First-principles data

ZrAl3-type Pd3Tl (space group I4/mmm) by r2SCAN -> E_f -0.25 eV per atom
Sc2FeRu4RhB2 (space group P4/mbm) by r²SCAN with spin–orbit coupling -> Fe orbital moment for magnetization along the c axis 0.050 μ_B, Ru orbital moment for magnetization along the c axis 0.003 μ_B, mL(Ru) with spins along the a direction 0.003 μ_B
amorphous Si62N38 at 2.821 g/cm³ by r²SCAN+rVV10 (remark: a learned potential made the glass) -> harmonic vibrational heat capacity per unit mass at 500 K 0.906 J g⁻¹ K⁻¹, harmonic vibrational heat capacity per unit mass at 600 K 0.956 J g⁻¹ K⁻¹
WRhNi2 (space group P4/mmm, No. 123), constrained to the TaRhNi2 lattice by r2SCAN -> total magnetic moment per atom 0.23 Bohr magnetons per atom
ordered Hg0.2Cd0.8Te (space group R3m, No. 160) by r²SCANh -> total magnetic moment per atom 0.00 Bohr magnetons per atom
Sr2Pd2Si (space group Fdd2, No. 43) by r2SCAN (remark: metallic, and in good metals electrons carry most of the heat) -> bulk-to-shear modulus ratio 2.34, longitudinal wave velocity 3.97 km/s, transverse sound velocity 2.07 km/s, vm 2.32 km/s, θD 241 K, amorphous limit of the lattice thermal conductivity 0.55 W/(m K)
Sc14HfNb (space group Amm2, No. 38) by r2SCAN -> magnitude of e²qQ/h at the Nb site 34.9 MHz, highest-frequency Nb NQR line 5.50 MHz
Ba2RhTeO6 (space group R-3m, No. 166) by HSE06 with spin–orbit coupling -> thermopower S (undoped, T = 900 K) 645 μV/K
GaSi2Se (space group P-3m1), (10-11) surface by r²SCAN+rVV10 -> surface formation energy 1.20 J/m2
double perovskite Sr2NiTeO6 (space group C2/m) by r²SCAN+U shifted to the HSE06 gap -> static refractive index n(0) 1.95, ε∞ 3.79, index of refraction n for 589 nm light 1.99, birefringence Δn at long wavelengths 0.015, optical anisotropy Δn (589 nm) 0.016, Abbe value 33
Na5MoO5 (space group C2/m, No. 12) by r²SCAN+U -> electron DOS effective mass 11 m_0, Nc at 300 K 9.3e+20 per cm³, ΔE to next CB (same spin) 0.00 eV, effective mass of holes 4.8 m_0, density-of-states mass md* for holes 8.1 m_0, Nv at 300 K 5.8e+20 per cm³
Ti2InC (space group P63/mmc, No. 194) by r2SCAN -> minimum over directions of the phonon-limited resistivity ρ at 300 K (r2SCAN, with SOC correction if any) 8.73 μΩ-cm